{"compound": "Cr2(PO4)I", "space_group": "P21/c", "method": "r2SCAN+U shifted to the HSE06 gap", "direct-transition absorption onset at α = 1 × 10⁴ cm⁻¹ [eV]": 3.19, "theoretical E_onset − Eg [eV]": 0.05, "direct-transition absorption onset at α = 10 × 10⁴ cm⁻¹ [eV]": 5.04, "α_direct at λ = 589 nm [per μm]": 0.00, "maximum theoretical PV efficiency for a 0.5-micrometer-thick absorber (direct absorption only) [%]": 2.5}
{"compound": "BaAl2(CO3)2(OH)4·3H2O", "space_group": "P-1", "method": "r2SCAN+rVV10 shifted to the HSE06 gap", "direct-transition absorption onset at α = 1 × 10⁴ cm⁻¹ [eV]": 7.85, "theoretical E_onset − Eg [eV]": 0.46, "direct-transition absorption onset at α = 10 × 10⁴ cm⁻¹ [eV]": 8.34, "α_direct at λ = 589 nm [per μm]": 0.00, "maximum theoretical PV efficiency for a 0.5-micrometer-thick absorber (direct absorption only) [%]": 0.0}
{"compound": "TiV2Cl6", "space_group": "C2/m", "method": "r2SCAN+U+rVV10 shifted to the HSE06 gap", "direct-transition absorption onset at α = 1 × 10⁴ cm⁻¹ [eV]": 2.86, "theoretical E_onset − Eg [eV]": 0.12, "direct-transition absorption onset at α = 10 × 10⁴ cm⁻¹ [eV]": 2.88, "α_direct at λ = 589 nm [per μm]": 0.00, "maximum theoretical PV efficiency for a 0.5-micrometer-thick absorber (direct absorption only) [%]": 4.2}
{"compound": "BiBr2F", "space_group": "Immm", "method": "r2SCAN+rVV10 shifted to the HSE06 gap", "direct-transition absorption onset at α = 1 × 10⁴ cm⁻¹ [eV]": 3.61, "theoretical E_onset − Eg [eV]": 0.14, "direct-transition absorption onset at α = 10 × 10⁴ cm⁻¹ [eV]": 3.94, "α_direct at λ = 589 nm [per μm]": 0.00, "maximum theoretical PV efficiency for a 0.5-micrometer-thick absorber (direct absorption only) [%]": 0.8}
{"compound": "KTaSiO5", "space_group": "C2/c", "method": "r2SCAN shifted to the HSE06 gap", "direct-transition absorption onset at α = 1 × 10⁴ cm⁻¹ [eV]": 5.28, "theoretical E_onset − Eg [eV]": 0.17, "direct-transition absorption onset at α = 10 × 10⁴ cm⁻¹ [eV]": 5.65, "α_direct at λ = 589 nm [per μm]": 0.00, "maximum theoretical PV efficiency for a 0.5-micrometer-thick absorber (direct absorption only) [%]": 0.0}
{"compound": "SrHgZn2F8", "space_group": "I-4", "method": "r2SCAN shifted to the HSE06 gap", "direct-transition absorption onset at α = 1 × 10⁴ cm⁻¹ [eV]": 5.49, "theoretical E_onset − Eg [eV]": 0.33, "direct-transition absorption onset at α = 10 × 10⁴ cm⁻¹ [eV]": 6.08, "α_direct at λ = 589 nm [per μm]": 0.00, "maximum theoretical PV efficiency for a 0.5-micrometer-thick absorber (direct absorption only) [%]": 0.0}
{"compound": "C16H10HgN4S4", "space_group": "C2", "method": "r2SCAN+rVV10 shifted to the HSE06 gap", "direct-transition absorption onset at α = 1 × 10⁴ cm⁻¹ [eV]": 3.83, "theoretical E_onset − Eg [eV]": 0.39, "direct-transition absorption onset at α = 10 × 10⁴ cm⁻¹ [eV]": 3.96, "α_direct at λ = 589 nm [per μm]": 0.00, "maximum theoretical PV efficiency for a 0.5-micrometer-thick absorber (direct absorption only) [%]": 0.6}
{"compound": "K4AuICl2", "space_group": "P2/m", "method": "r2SCAN+rVV10 shifted to the HSE06 gap", "direct-transition absorption onset at α = 1 × 10⁴ cm⁻¹ [eV]": 3.64, "theoretical E_onset − Eg [eV]": 0.00, "direct-transition absorption onset at α = 10 × 10⁴ cm⁻¹ [eV]": 4.01, "α_direct at λ = 589 nm [per μm]": 0.00, "maximum theoretical PV efficiency for a 0.5-micrometer-thick absorber (direct absorption only) [%]": 0.7}
{"compound": "RaBi2F8", "space_group": "C2/m", "method": "r2SCAN shifted to the HSE06 gap with spin–orbit coupling", "direct-transition absorption onset at α = 1 × 10⁴ cm⁻¹ [eV]": 5.00, "theoretical E_onset − Eg [eV]": 0.10, "direct-transition absorption onset at α = 10 × 10⁴ cm⁻¹ [eV]": 5.32, "α_direct at λ = 589 nm [per μm]": 0.00, "maximum theoretical PV efficiency for a 0.5-micrometer-thick absorber (direct absorption only) [%]": 0.0}
{"compound": "LuSCl", "space_group": "Pmmn", "method": "r2SCAN+rVV10 shifted to the HSE06 gap", "direct-transition absorption onset at α = 1 × 10⁴ cm⁻¹ [eV]": 4.62, "theoretical E_onset − Eg [eV]": 0.76, "direct-transition absorption onset at α = 10 × 10⁴ cm⁻¹ [eV]": 4.68, "α_direct at λ = 589 nm [per μm]": 0.00, "maximum theoretical PV efficiency for a 0.5-micrometer-thick absorber (direct absorption only) [%]": 0.0}
{"compound": "Cs2Li2CeO4", "space_group": "C2/m", "method": "r2SCAN shifted to the HSE06 gap", "direct-transition absorption onset at α = 1 × 10⁴ cm⁻¹ [eV]": 4.32, "theoretical E_onset − Eg [eV]": 0.23, "direct-transition absorption onset at α = 10 × 10⁴ cm⁻¹ [eV]": 4.56, "α_direct at λ = 589 nm [per μm]": 0.00, "maximum theoretical PV efficiency for a 0.5-micrometer-thick absorber (direct absorption only) [%]": 0.0}
{"compound": "Na4BiInO6", "space_group": "C2", "method": "r2SCAN shifted to the HSE06 gap", "direct-transition absorption onset at α = 1 × 10⁴ cm⁻¹ [eV]": 3.35, "theoretical E_onset − Eg [eV]": 0.33, "direct-transition absorption onset at α = 10 × 10⁴ cm⁻¹ [eV]": 3.73, "α_direct at λ = 589 nm [per μm]": 0.00, "maximum theoretical PV efficiency for a 0.5-micrometer-thick absorber (direct absorption only) [%]": 2.1}
{"compound": "C30H22", "space_group": "P-1", "method": "r2SCAN+rVV10 shifted to the HSE06 gap", "direct-transition absorption onset at α = 1 × 10⁴ cm⁻¹ [eV]": 4.07, "theoretical E_onset − Eg [eV]": 0.12, "direct-transition absorption onset at α = 10 × 10⁴ cm⁻¹ [eV]": 4.07, "α_direct at λ = 589 nm [per μm]": 0.00, "maximum theoretical PV efficiency for a 0.5-micrometer-thick absorber (direct absorption only) [%]": 0.0}
{"compound": "BaFe2Nb2(PO4)6", "space_group": "R3", "method": "r2SCAN+U shifted to the HSE06 gap", "direct-transition absorption onset at α = 1 × 10⁴ cm⁻¹ [eV]": 4.20, "theoretical E_onset − Eg [eV]": 0.03, "direct-transition absorption onset at α = 10 × 10⁴ cm⁻¹ [eV]": 4.42, "α_direct at λ = 589 nm [per μm]": 0.00, "maximum theoretical PV efficiency for a 0.5-micrometer-thick absorber (direct absorption only) [%]": 0.0}
{"compound": "ordered Ga0.5Al0.5PO4", "space_group": "C2", "method": "r2SCAN shifted to the HSE06 gap", "direct-transition absorption onset at α = 1 × 10⁴ cm⁻¹ [eV]": 7.74, "theoretical E_onset − Eg [eV]": 0.76, "direct-transition absorption onset at α = 10 × 10⁴ cm⁻¹ [eV]": 8.57, "α_direct at λ = 589 nm [per μm]": 0.00, "maximum theoretical PV efficiency for a 0.5-micrometer-thick absorber (direct absorption only) [%]": 0.0}
{"compound": "LiHg2Br5", "space_group": "P1", "method": "r2SCAN+rVV10 shifted to the HSE06 gap", "direct-transition absorption onset at α = 1 × 10⁴ cm⁻¹ [eV]": 3.15, "theoretical E_onset − Eg [eV]": 0.08, "direct-transition absorption onset at α = 10 × 10⁴ cm⁻¹ [eV]": 3.68, "α_direct at λ = 589 nm [per μm]": 0.00, "maximum theoretical PV efficiency for a 0.5-micrometer-thick absorber (direct absorption only) [%]": 3.0}
{"compound": "C10H14CoN8O2", "space_group": "C2/m", "method": "r2SCAN+rVV10 shifted to the HSE06 gap", "direct-transition absorption onset at α = 1 × 10⁴ cm⁻¹ [eV]": 4.96, "theoretical E_onset − Eg [eV]": 0.66, "α_direct at λ = 589 nm [per μm]": 0.00, "maximum theoretical PV efficiency for a 0.5-micrometer-thick absorber (direct absorption only) [%]": 0.0}
{"compound": "Na2Pb(SeO4)2", "space_group": "R-3m", "method": "r2SCAN shifted to the HSE06 gap with spin–orbit coupling", "direct-transition absorption onset at α = 1 × 10⁴ cm⁻¹ [eV]": 5.47, "theoretical E_onset − Eg [eV]": 0.68, "direct-transition absorption onset at α = 10 × 10⁴ cm⁻¹ [eV]": 5.47, "α_direct at λ = 589 nm [per μm]": 0.00, "maximum theoretical PV efficiency for a 0.5-micrometer-thick absorber (direct absorption only) [%]": 0.0}
{"compound": "BaW2O6(TeO3)", "space_group": "Pnma", "method": "r2SCAN shifted to the HSE06 gap", "direct-transition absorption onset at α = 1 × 10⁴ cm⁻¹ [eV]": 4.32, "theoretical E_onset − Eg [eV]": 0.06, "direct-transition absorption onset at α = 10 × 10⁴ cm⁻¹ [eV]": 4.52, "α_direct at λ = 589 nm [per μm]": 0.00, "maximum theoretical PV efficiency for a 0.5-micrometer-thick absorber (direct absorption only) [%]": 0.0}
{"compound": "K4Be3O5", "space_group": "C2/c", "method": "r2SCAN shifted to the HSE06 gap", "direct-transition absorption onset at α = 1 × 10⁴ cm⁻¹ [eV]": 5.10, "theoretical E_onset − Eg [eV]": 0.23, "direct-transition absorption onset at α = 10 × 10⁴ cm⁻¹ [eV]": 6.71, "α_direct at λ = 589 nm [per μm]": 0.00, "maximum theoretical PV efficiency for a 0.5-micrometer-thick absorber (direct absorption only) [%]": 0.0}
{"compound": "CaPaBr6", "space_group": "C2/m", "method": "r2SCAN+rVV10 shifted to the HSE06 gap", "direct-transition absorption onset at α = 1 × 10⁴ cm⁻¹ [eV]": 4.44, "theoretical E_onset − Eg [eV]": 1.22, "direct-transition absorption onset at α = 10 × 10⁴ cm⁻¹ [eV]": 5.60, "α_direct at λ = 589 nm [per μm]": 0.00, "maximum theoretical PV efficiency for a 0.5-micrometer-thick absorber (direct absorption only) [%]": 0.3}
{"compound": "MnAsO2At", "space_group": "P21/m", "method": "r2SCAN shifted to the HSE06 gap", "direct-transition absorption onset at α = 1 × 10⁴ cm⁻¹ [eV]": 3.12, "theoretical E_onset − Eg [eV]": 0.39, "direct-transition absorption onset at α = 10 × 10⁴ cm⁻¹ [eV]": 3.65, "α_direct at λ = 589 nm [per μm]": 0.00, "maximum theoretical PV efficiency for a 0.5-micrometer-thick absorber (direct absorption only) [%]": 3.2}
{"compound": "RbTiP2O7", "space_group": "P21/c", "method": "r2SCAN+U shifted to the HSE06 gap", "direct-transition absorption onset at α = 1 × 10⁴ cm⁻¹ [eV]": 4.99, "theoretical E_onset − Eg [eV]": 1.88, "direct-transition absorption onset at α = 10 × 10⁴ cm⁻¹ [eV]": 6.08, "α_direct at λ = 589 nm [per μm]": 0.00, "maximum theoretical PV efficiency for a 0.5-micrometer-thick absorber (direct absorption only) [%]": 0.8}
{"compound": "Rb2KPb2F7", "space_group": "C2/m", "method": "r2SCAN shifted to the HSE06 gap", "direct-transition absorption onset at α = 1 × 10⁴ cm⁻¹ [eV]": 5.74, "theoretical E_onset − Eg [eV]": 0.84, "direct-transition absorption onset at α = 10 × 10⁴ cm⁻¹ [eV]": 5.80, "α_direct at λ = 589 nm [per μm]": 0.00, "maximum theoretical PV efficiency for a 0.5-micrometer-thick absorber (direct absorption only) [%]": 0.0}